At the HSE06 level, In$_2$Al$_3$P$_4$Sb (R3m) shows a unit cell volume (hexagonal axes) of 724.8 Å³, a number of formula units Z of 3 and a volume per atom of 24.16 Å³.

According to rigid-ion Morse (force field), magnesium metastannate (MgSnO$_3$) (R32) has a unit cell volume (hexagonal axes, 30 atoms) of 340.7 Å³ and a volume per atom of 11.36 Å³.

At the vdW-DF2 level, CdHgZn$_2$Te$_4$ (P-42m) shows a volume of the conventional unit cell of 288.9 Å³ and a number of formula units Z of 1.

At the r²SCAN level, BaPdLiIn (R3m) shows a volume of the unit cell (hexagonal axes, Z = 3) of 331.9 Å³.

At the PBEsol level, FeCo$_4$ (P-3m1) shows a volume of the unit cell of 105.1 Å³, a number of formula units Z of 2 and a volume per atom of 10.51 Å³.

At the r²SCAN level, NdNi2Sb2 (Pnma) shows a cell volume V (Z = 4) of 395.6 Å³ and a volume per atom of 19.78 Å³.

At the PBEsol level, RhPtCu$_6$ (P-6m2) shows a unit cell volume of 97.49 Å³, a number of formula units Z of 1 and a volume per atom of 12.19 Å³.

According to r²SCAN, WPtCd (P4/nmm) has a unit cell volume of 101.3 Å³, a number of atoms in the cell of 6 and a volume per atom of 16.88 Å³.

At the r²SCAN+rVV10 level, ScTaCN (P4/nmm) shows a conventional cell volume (8 atoms) of 88.88 Å³.

According to revTPSS, Sn3Ge8C (Pm) has a cell volume of 283.8 Å³, a number of atoms in the cell of 12 and a volume per atom of 23.65 Å³.

According to r²SCAN, Ta$_3$RuN$_4$ (P-6m2) has a volume of the unit cell of 86.01 Å³ and a number of formula units Z of 1.

According to r²SCAN, Ba$_2$AuP (R3m) has a unit cell volume (hexagonal axes) of 442.4 Å³ and a number of formula units Z of 3.

According to PBE, bcc gold has a unit cell volume of 36.58 Å³ and a number of atoms in the cell of 2.

According to r²SCAN, VCo4Be3 (Im-3m) has a unit cell volume (Z = 2) of 149.3 Å³.

At the HSEsol level, bismuthyl iodate (BiO(IO$_3$)) (Pca2$_1$) shows a cell volume of 347.3 Å³, a number of formula units Z of 4 and a volume per atom of 14.47 Å³.

According to vdW-DF2, FeB-type titanium monosilicide (Pnma) has a unit-cell volume of 125.9 Å³, a number of atoms in the cell of 8 and a volume per atom of 15.74 Å³.

At the SevenNet-l3i5 (machine-learned potential) level, V6FeNi (Pm-3) shows a unit cell volume (Z = 1) of 101.2 Å³.

According to PET-OMat-S+D3(BJ) (machine-learned potential), LaYH$_2$I$_4$ (C2/m) has a conventional cell volume of 871.6 Å³ and a number of formula units Z of 4.

According to r²SCAN, AuAg2Bi2 (Cmce) has a volume of the unit cell of 471.2 Å³, a number of atoms in the cell of 20 and a volume per atom of 23.56 Å³.

At the MACE-MPA-0 (machine-learned potential) level, ZnVF$_6$ (P312) shows a cell volume V of 102.3 Å³ and a number of formula units Z of 1.

At the PET-MAD-S 1.6 (machine-learned potential) level, HfNb$_2$Zr$_3$GeSi$_2$ (Amm2) shows a cell volume V (Z = 2) of 336.5 Å³ and a volume per atom of 18.70 Å³.

At the r²SCAN level, PdGe2Si21O48 (C2) shows a cell volume of 1858 Å³, a number of atoms in the cell of 144 and a volume per atom of 12.90 Å³.

At the EAM (force field) level, Fe$_2$PtNi (Cmmm) shows a unit-cell volume of 94.44 Å³, a number of atoms in the cell of 8 and a volume per atom of 11.81 Å³.

According to SevenNet-0+D3(BJ) (machine-learned potential), sodium tellurate(VI) (Na$_2$TeO$_4$) (I-42m) has a volume of the conventional unit cell (14 atoms) of 265.9 Å³.

At the HSE06 level, TiSi$_5$Mo$_2$Ru$_4$ (I4/mmm) shows a volume of the conventional unit cell of 311.2 Å³, a number of atoms in the cell of 24 and a volume per atom of 12.97 Å³.

According to LDA, Hf$_3$MoC$_4$ (Cmmm) has a unit-cell volume (16 atoms) of 182.4 Å³.

At the r²SCAN level, MgPd$_4$Zn$_2$Ga (Amm2) shows a conventional cell volume (48 atoms) of 693.6 Å³.

At the BEEF-vdW level, Tl3CuO2 (C2/c) shows a unit cell volume of 591.6 Å³ and a number of atoms in the cell of 24.

At the r²SCAN level, La$_2$Au$_3$Al$_4$Sn (P-4m2) shows a volume of the unit cell (Z = 1) of 213.8 Å³.

According to r²SCAN+rVV10, Bi2O2S (Pnnm) has a cell volume of 176.0 Å³, a number of atoms in the cell of 10 and a volume per atom of 17.60 Å³.

At the PET-OMat-S (machine-learned potential) level, CdMgSSe (Cm) shows a conventional cell volume (16 atoms) of 422.3 Å³.

According to r²SCAN+rVV10, MgC (P4$_2$/mnm) has a cell volume V (Z = 4) of 115.2 Å³.